Calculated properties

1. YZrIr₂Al (space group I4̄m2): DFT-HSE06 minimum optical phonon frequency ω_min at the Γ point (imaginary modes negative) 87.37 cm⁻¹
2. Sc₃MgPt₂ (space group Pmc2₁): DFT-r2SCAN shear elastic modulus 21.3 GPa, E-modulus 59.3 GPa, transverse contraction ratio 0.39, volumetric mass density 7.59 g cm⁻³, bulk modulus B 87.1 GPa, universal anisotropy 1.8
3. In₂HgTe₂ (space group P2₁/m): PET-OMat-S (machine-learned potential) modulus of rigidity (Hill average) 7.00 GPa, modulus of elasticity (Hill average) 18.92 GPa, Poisson's ratio (Hill) 0.352, vL (polycrystal) 2.107 km s⁻¹, transverse elastic wave velocity in the polycrystal 1.008 km s⁻¹, Debye temperature (elastic) 105.1 K
4. YBiSc2(BO3)4 (space group P1): HSEsol calculated minimum direct band gap 5.54 eV, calculated band gap including spin-orbit coupling 4.63 eV, volumetric mass density 4.62 g cm⁻³, decomposition energy ΔEd (compound minus competing phases) 45 meV atom⁻¹
5. BaY3Ru (space group P63/mmc): DFT-r2SCAN magnetization M 0.12 μB/atom
6. Cu3Au-type PtCu₃: MACE-MPA-0 (machine-learned potential) volume per atom 13.0 A^3/atom
7. Sr2Ag4InBi3 (space group P-4m2): r2SCAN+rVV10 nearest-neighbour Ag–Bi distance 2.77 Å, nearest-neighbour Ag–In distance 2.89 Å, nearest-neighbour Sr–Bi distance 3.53 Å
8. SrPrInSnO₆ (space group Pc): DFT-r2SCAN (remark: 4f moments left out) magnetization M 0.00 μB/atom
9. Ca₅Au₂Bi (space group I4/mcm): DFT-r2SCAN Ca 3d projected DOS at the Fermi level (states/eV per Ca atom) 0.45, Au 5d projected DOS at the Fermi level (states/eV per Au atom) 0.031, Bi 6s projected DOS at the Fermi level (states/eV per Bi atom) 0.007, Bi 6p projected DOS at the Fermi level (states/eV per Bi atom) 0.14
10. PbGd₂F₈ (space group C2/m): DFT-r2SCAN effective mass of electrons at an angle of 12° to the crystallographic c axis 10 mₑ, electron effective mass me* along the b direction 30 mₑ
11. TlLiMg₃O₄ (space group Cm): HSE06+BSE lowest direct exciton binding energy 0.397 eV, lowest dipole-allowed exciton energy 3.469 eV, real part of the complex refractive index at 589 nm with excitonic effects 2.252
12. Cs₂HfCl₄F₂ (space group C2/m): r2SCAN+rVV10 shifted to the HSE06 gap refractive index in the long-wavelength limit 1.65, electronic dielectric constant 2.73, RI at 589 nm 1.67, long-wavelength Δn 0.063, 589 nm birefringence 0.071, constringence 45
13. RaPuF₆ (space group R3̄m): r2SCAN+U E_above_hull 59 meV atom⁻¹, volumetric mass density 4.28 g cm⁻³
14. CsInO (space group Cmce): r2SCAN+rVV10 450 nm reflectance 30 %, 550 nm reflectance 35 %, 633 nm reflectance 36 %, 650 nm reflectance 36 %
15. fcc metallic lithium, (100)-oriented surface: DFT-r2SCAN r²SCAN adsorption energy of H -0.72 eV
16. Bi3ScSe6 (space group P21/m): r2SCAN+rVV10 bulk modulus B 39.2 GPa